Simulation summary

compound	space group	functional	result
Pd9NiSb2	P4/mmm	DFT-PBEsol	unit cell volume 181.4 Å³; number of formula units Z 1
Ta3Mo5	Cmmm	DFT-HSE06	cell volume V 259.3 Å³; number of atoms in the cell 16; volume per atom 16.21 Å³
Ni3Ir13	Amm2	DFT-r2SCAN	cell volume V (32 atoms) 438.4 Å³
CoAl2Se4	Pna2_1	r2SCAN+rVV10	unit cell volume 663.9 Å³; number of atoms in the cell 28
ordered Cd0.4Zn0.6S0.2Se0.8	Cm	DFT-r2SCAN	unit cell volume (20 atoms) 486.3 Å³
Sb2Sc2Se3Te3	Pm	DFT (LDA)	unit cell volume 502.5 Å³; number of formula units Z 2; volume per atom 25.12 Å³
Hf2TlC	P6_3/mmc	DFT-PBEsol	unit cell volume 139.3 Å³; number of formula units Z 2
BeB4C2N2	P1	DFT-r2SCAN	cell volume V (Z = 1) 74.43 Å³
In2WN4	P21/c	DFT-r2SCAN	unit cell volume 479.6 Å³; number of atoms in the cell 28; volume per atom 17.13 Å³
Pb3Sn2HgS6	C2/m	DFT-HSE06	unit cell volume 613.0 Å³; number of formula units Z 2
MoInO4	I4_1md	DFT-r2SCAN	unit cell volume 289.8 Å³; number of formula units Z 4
molybdenum mononitride	P6_3/mmc	SevenNet-0 (machine-learned potential)	unit-cell volume (8 atoms) 81.79 Å³
bcc gold	-	PET-MAD-S 1.6 (machine-learned potential)	volume of the unit cell 35.64 Å³; number of atoms in the cell 2; volume per atom 17.82 Å³
Cu2ZnSnSeTe3	Cm	DFT-HSE06	conventional cell volume (16 atoms) 440.6 Å³; volume per atom 27.54 Å³
ordered AlSb0.4As0.6	Cm	PET-OMAD-S (machine-learned potential)	unit cell volume 504.0 Å³; number of atoms in the cell 20; volume per atom 25.20 Å³
Ba2Pd3O5	Cmmm	PET-OMat-S (machine-learned potential)	unit-cell volume 332.5 Å³; number of atoms in the cell 20